First-principles data

B3P2N (space group P3m1, #156) by hybrid DFT (HSE06) -> lowest zone-center optical phonon frequency (negative if imaginary) 143.2 1/cm